## hexagonal BaPbSe2 (P6_3/mmc, hexagonal)
SCAN results
unit cell volume: 260.5 Å³
number of atoms in the cell: 8

## tetragonal GaIn5P6 (P-4m2, tetragonal)
vdW-DF-cx results
volume of the unit cell: 303.1 Å³
number of atoms in the cell: 12

## orthorhombic AlCo3 (Immm, orthorhombic)
BLYP results
cell volume V: 95.80 Å³
number of formula units Z: 2

## perovskite sodium magnesium fluoride (Pnma, orthorhombic)
BLYP results
unit cell volume (20 atoms): 237.8 Å³
volume per atom: 11.89 Å³

## WTiSiN (Pmm2)
r²SCAN results
unit-cell volume: 50.83 Å³
number of formula units Z: 1

## monoclinic Ag3RuS8 (P2/m, monoclinic)
optB86b-vdW results
volume of the conventional unit cell: 226.8 Å³
number of atoms in the cell: 12
volume per atom: 18.90 Å³

## trigonal Cl2Mg2Se (P-3m1, trigonal)
r²SCAN+D3(BJ) results
cell volume: 106.5 Å³
number of atoms in the cell: 5
volume per atom: 21.31 Å³

## monoclinic CoIrPdY4 (P2/m, monoclinic)
HSEsol+SOC results
volume of the conventional unit cell: 301.9 Å³
number of atoms in the cell: 14

## tetragonal Cd4MgSe5 (I-4m2, tetragonal)
MACE-MPA-0 (machine-learned potential) results
unit cell volume: 592.4 Å³
number of formula units Z: 2

## orthorhombic titanium dioxide (Pbcn, orthorhombic)
HSE06 results
unit-cell volume: 244.6 Å³
number of formula units Z: 8

## Sc3FeAg2 (Cmmm)
r²SCAN results
volume of the conventional unit cell: 436.9 Å³
number of formula units Z: 4
volume per atom: 18.21 Å³

## Ta2NbB2 (P4/mbm)
PET-OMat-S (machine-learned potential) results
unit cell volume: 127.7 Å³
number of formula units Z: 2
volume per atom: 12.77 Å³

## LiAuHg4In2S8 (Pm)
HSE06 results
cell volume V: 400.6 Å³
number of atoms in the cell: 16

## Li5PTe (P4/mmm)
PET-OMat-S (machine-learned potential) results
conventional cell volume: 119.5 Å³
number of formula units Z: 1

## orthorhombic Mg3Se4Zn (Cmmm, orthorhombic)
SevenNet-0 (machine-learned potential) results
unit cell volume: 330.0 Å³
number of formula units Z: 2
volume per atom: 20.62 Å³

## LiNb2ReIn2 (P4/mmm)
PBEsol results
volume of the conventional unit cell: 105.4 Å³
number of formula units Z: 1